Calculated properties

Tl3Mn5O14 (R-3m) was studied in r²SCAN+U, where its theoretical smallest valence-to-conduction band separation at the same k-point equals 0.70 eV and its theoretical energy gap including spin-orbit interaction equals 0.46 eV.
A free-standing 2D crystal of indium(II) selenide (2L, θ = 180°, Se atop In) was studied in PBE+D3(BJ), where its VBM depth below vacuum equals 5.66 eV.
The (001) facet of monoclinic zirconium(IV) oxide (P2_1/c) (d_slab = 5.2 Å) was studied in revPBE, where its E_vac − E_CBM equals 2.89 eV. In the lab, ZrO2 (phase not stated) shows a surface electron affinity of 2.5 eV.
Within r²SCAN+rVV10, Cs2GeTeSe2 (C2/m) is found to have a theoretical VBM–CBM gap of 1.61 eV.
ZnNi3B2 (C2/m) was studied in GGA-PBE, where its net magnetization equals 0.00 Bohr magnetons per atom.
Within GGA-PBEsol, famatinite Cu3SbS4 (remark: doubtful) is found to have a phonon contribution to the basal-plane electrical resistivity at 300 K of 68.39 μΩ-cm, a phonon contribution to the c-axis resistivity at 300 K of 105.1 μΩ-cm, an electron-phonon mass enhancement parameter λ of 0.257 and an electronic mean free path ℓ at 300 K of 6.686 nm.
Within r²SCAN, Pd2Li3NaH6 (Pmm2) is found to have a ρ of 3.64 g/cm^3, an E_compound − E_competing phases of 31 meV per atom, a cohesive energy of 2.70 eV atom⁻¹ and a density of states at the Fermi level of 0.13 per eV per atom.
Within r²SCAN, FeCoS4 (P2_1/c) is found to have a net magnetization of 0.17 Bohr magnetons per atom.